First-principles data

crystal	symmetry	functional	result
tetragonal Ba2Ca2Sb2O	I4/mmm	r2SCAN+rVV10	shear modulus 29.5 GPa; Young's modulus 72.7 GPa; Poisson ratio 0.23; density 4.86 g/cm³; hydrostatic bulk modulus 45.0 GPa; universal anisotropy index 0.68
orthorhombic Tl2UF6	Immm	r2SCAN+U	shear modulus 8.9 GPa; Young's modulus 24.8 GPa; Poisson ratio 0.40; density 7.38 g/cm³; hydrostatic bulk modulus 41.5 GPa; universal anisotropy index 5.5
hexagonal ZrBeSi	P6_3/mmc	DFT (r2SCAN)	shear modulus 123 GPa; Young's modulus 288 GPa
cubic CuNi6O8	Fm-3m	DFT (r2SCAN)	shear modulus 90 GPa; Young's modulus 234 GPa
CaNi2F6	P-31m	r2SCAN+U	shear modulus 34.5 GPa; Young's modulus 91.5 GPa; Poisson ratio 0.33; density 3.95 g/cm³; hydrostatic bulk modulus 85.6 GPa; universal anisotropy index 0.83
monoclinic CuGaCrO4	C2/c	r2SCAN+U	shear modulus 79 GPa; Young's modulus 208 GPa
monoclinic Mn5Fe5Ga2	C2/m	DFT (r2SCAN)	shear modulus 55.4 GPa; Young's modulus 144 GPa; Poisson ratio 0.30; density 7.36 g/cm³; hydrostatic bulk modulus 117 GPa; universal anisotropy index 2.8
cubic Ca3Co3Fe2O12	Ia-3d	r2SCAN+U	shear modulus 66 GPa; Young's modulus 170 GPa